First-principles data

hexagonal TbZnSn (No. 194) | DFT (r2SCAN) | maximum phonon energy: 25 meV
monoclinic Na3Np4O12 (No. 15) | DFT (r2SCAN) | Np–O nearest-neighbor distance: 1.94 Å | Na–O nearest-neighbor distance: 2.35 Å
monoclinic La3SnS6 (No. 8), carriers: holes | HSE06 with spin-orbit coupling where it matters, averaged at 300 K | average effective mass of holes with the HSE06 hybrid functional: 2.73 m0
RuAuF6 (R-3m) | DFT (PBEsol) | net spin moment: 0.38 μ_B/atom
orthorhombic ScCoZn (No. 74) | DFT (r2SCAN) | smallest cobalt–cobalt separation d_min: 2.49 Å | smallest zinc–zinc separation d_min: 2.50 Å | Sc–Zn nearest-neighbor distance: 2.92 Å
trigonal Pt3Au2 (No. 164) | DFT (r2SCAN) | volume per atom: 16.1 A^3/atom
tetragonal Ni3B2 (No. 127), plane: (0 0 1), along: 1 0 0 | DFT (r2SCAN) | shear strain at peak stress: 12 %
tetragonal CuAgHgSiS4 (No. 82) | PET-OMat-S+D3(BJ) (machine-learned potential) | volume per atom: 20.3 A^3/atom
monoclinic KYbSiS4 (No. 4) | DFT (r2SCAN) | mean on-site interatomic force constant (IFC) for K: 21 N/m | mean on-site interatomic force constant (IFC) for Yb: 107 N/m | mean on-site interatomic force constant (IFC) for Si: 307 N/m | mean on-site interatomic force constant (IFC) for S: 135 N/m
tetragonal Ag2CuPbTe4 (No. 121) | hybrid DFT (HSE06) | theoretical bandgap: 0.00 eV
SmMn2O5 mullite | PBEsol+U | low-frequency dielectric constant: 13.8
ZrPtCu4 (F-43m) | DFT (r2SCAN) (remark: metallic, and in good metals electrons carry most of the heat) | κel at 300 K from the Wiedemann–Franz relation: 35 W/mK | Pugh ratio (K/G): 2.44 | speed of sound (longitudinal): 5.06 km/s | vt: 2.60 km/s | mean acoustic wave velocity: 2.91 km/s | Debye temperature (ΘD): 365 K | minimum lattice thermal conductivity κ_min: 1.0 W/mK
orthorhombic PbMnSBr2 (No. 62) | r2SCAN+U+rVV10 | theoretical density: 5.75 g/cm3 | ΔE vs. competing phases: 42 meV atom⁻¹
triclinic Y6PdBr10 (No. 2), H interstitial (H_{i}), growth conditions most conducive to defect formation | r2SCAN+rVV10 with HSE06 band edges | formation energy (charge +1, Fermi level at VBM): 0.73 eV | formation energy (charge -1, Fermi level at VBM): 1.36 eV
Sc7Rh2Te2 (Imm2) | DFT (r2SCAN) | E_form: -0.90 eV/atom
tetragonal YRhAu2 (No. 139) | hybrid DFT (HSE06) | theoretical bandgap: 0.00 eV